Calculated properties

r2SCAN with HSE06 band edges predicts that a S monovacancy in olivine-type Mg₂GeS₄ (8d site (0.17, 0.52, 0.25)) (remark: further charges may be stable) has an emission width at 300 K (electron capture at charge +1) of 0.59 eV.
r2SCAN with HSE06 band edges predicts that a Zn monovacancy in cubic spinel ZnIn₂O₄ has an emission width at 300 K (electron capture at charge -1) of 0.54 eV.
r2SCAN with HSE06 band edges gives an O monovacancy in calcium-ferrite-type CaCo₂O₄ (Wyckoff position 4c at (0.08, 0.25, 0.57)) an emission width at 300 K (electron capture at charge +1) of 0.30 eV.
r2SCAN+rVV10 with HSE06 band edges gives substitutional O on the Te site in BaTe [P6₃/mmc] an emission width at 300 K (electron capture at charge +2) of 0.45 eV.
r2SCAN with HSE06 band edges gives a N monovacancy in Sr₅Ti₂N₆ [C2/c] (8f site, fractional coordinates 0.06, 0.48, 0.38) an emission width at 300 K (electron capture at charge +2) of 0.40 eV.
r2SCAN with HSE06 band edges predicts that substitutional Mn on the Mg site in Mg₃Al₂Si₃O₁₂ [Ia3̄d] (remark: Its formation energy is below zero at every Fermi level, so either the crystal takes up this defect in bulk, or a competing phase that would limit it isn't listed) has an emission width at 300 K (electron capture at charge +1) of 0.85 eV.
r2SCAN with HSE06 band edges gives a native P interstitial in chalcopyrite MgSnP₂ (remark: further charges may be stable) an emission width at 300 K (hole capture at charge -1) of 0.30 eV.
r2SCAN with HSE06 band edges gives an O monovacancy in La₆MoO₁₂ [R3̄] (18f site, fractional coordinates 0.04, 0.18, 0.89) (remark: further charges may be stable) an emission width at 300 K (hole capture at charge +1) of 0.61 eV.
r2SCAN with HSE06 band edges predicts that C vacancy in LiB13C2 [Imma] has an emission width at 300 K (hole capture at charge -2) of 0.54 eV.
r2SCAN with HSE06 band edges predicts that Y on Sr's site in SrNiF6 [R-3m] (remark: further charges may be stable) has an emission width at 300 K (hole capture at charge 0) of 0.61 eV.
r2SCAN+rVV10 with HSE06 band edges predicts that interstitial Cu in HfI₄ [C2/c] has an emission width at 300 K (hole capture at charge 0) of 0.38 eV.
r2SCAN with HSE06 band edges gives substitutional N on the O site in triclinic Mg₂V₂O₇ (site multiplicity 2, Wyckoff letter i, coordinates 0.29, 0.58, 0.04) (remark: further charges may be stable) an emission width at 300 K (electron capture at charge 0) of 0.71 eV.